First-principles data

DFT (PBEsol) gives CdHg2Zn2Te5 [R3m] a unit cell volume (hexagonal axes, 30 atoms) of 951.7 Å³ and a volume per atom of 31.72 Å³.
DFT (PBE) gives potassium copper chloride (KCuCl2) [#123] a unit cell volume of 97.21 Å³ and a number of formula units Z of 1.
MACE-MPA-0 (machine-learned potential) predicts that ordered In0.5Ga0.5BN2 [#6] has a unit cell volume (8 atoms) of 87.42 Å³.
r2SCAN+rVV10 predicts that sodium thallium indium bromide (NaTl2In3Br6) [#12] has a unit cell volume (24 atoms) of 801.1 Å³ and a volume per atom of 33.38 Å³.
DFT (r2SCAN) gives PtCu [P63/mmc] a unit cell volume of 54.55 Å³ and a number of atoms in the cell of 4.
r2SCAN+rVV10 predicts that rubidium indium telluride (RbInTe) [#63] has a unit cell volume of 462.8 Å³ and a number of atoms in the cell of 12.
DFT-LDA predicts that nickel cobalt germanide (Ni2CoGe) [#216] has a unit cell volume (Z = 4) of 170.3 Å³.
r2SCAN+SOC predicts that Mo4W3Al [Pmmm] has a unit cell volume of 124.9 Å³ and a number of formula units Z of 1.
DFT-LDA predicts that AlBCu2Se4 [#82] has a unit cell volume (16 atoms) of 295.1 Å³ and a volume per atom of 18.45 Å³.
DFT-LDA predicts that the Fe-Pb compound Fe3Pb2 [#166] has a unit cell volume (hexagonal axes, 30 atoms) of 483.4 Å³ and a volume per atom of 16.11 Å³.
DFT (PBEsol) predicts that α-disodium disulfide has a unit cell volume of 262.7 Å³ and a number of atoms in the cell of 12.
r2SCAN+rVV10 gives Ti2V2C3 [R-3m] a unit cell volume (hexagonal axes, 21 atoms) of 218.6 Å³.
DFT (r2SCAN) predicts that the Pd-Cu-Al compound Pd4Cu3Al9 [#164] has a unit cell volume (16 atoms) of 236.6 Å³.
DFT (r2SCAN) gives the Hf-Os-Ir-Al compound HfOsIrAl [#216] a unit cell volume (Z = 4) of 246.1 Å³.
r2SCAN+rVV10 gives In2S [P-3m1] a unit cell volume (3 atoms) of 74.28 Å³.
DFT (r2SCAN) gives lanthanum cobalt boride (LaCo2B2) [#139] a unit cell volume (Z = 2) of 131.7 Å³ and a volume per atom of 13.17 Å³.